First-principles data

Cd2CaCs3Br9 [P-3m1] by r²SCAN+rVV10 => effective mass of electrons 0.30 mₑ
AgBiSCl2 [Cmcm] by DFT (r2SCAN) => effective mass of electrons 0.39 mₑ
Sr2Pb2Cu3CmO8 [P2/m] by DFT (r2SCAN) => effective mass of electrons 0.98 mₑ
C20H14I2N4O2 [P-1] by r²SCAN+rVV10 => effective mass of electrons 2.80 mₑ
ZrRb2ClBr5 [I4mm] by SCAN+rVV10 (remark: doubtful) => effective mass of electrons 1.40 mₑ
GaNaTeS [I212121] by r²SCAN+rVV10 => effective mass of electrons 0.27 mₑ
CsRbCa2Bi2 [P4mm] by mBEEF => effective mass of electrons 0.20 mₑ
Mg2Ba2P2O [I4/mmm] by SCAN => effective mass of electrons 0.25 mₑ
AsSe2 [C2/m], 2D sheet, 2 layers by r²SCAN+D3(BJ) => effective mass of electrons 0.23 mₑ
germanium carbide (GeC) [R3m], on the lattice of SiC by DFT (PBEsol) => effective mass of electrons 0.39 mₑ
sodium hexafluorobismuthate (NaBiF6) [R-3] by DFT (r2SCAN) => effective mass of electrons 1.40 mₑ
AlGaBSb3 [Imm2] by HSEsol => effective mass of electrons 0.15 mₑ
Ba2BeP2 [Ibam] by r²SCAN+rVV10 => effective mass of electrons 0.37 mₑ
C9H9Br2CuN2 [C2/m] by r²SCAN+rVV10 => effective mass of electrons 4.80 mₑ
Al3BC3 [P63/mmc] by DFT (r2SCAN) => effective mass of electrons 0.69 mₑ
Ba3Y2H2O5 [Imm2] by DFT (r2SCAN) => effective mass of electrons 2.70 mₑ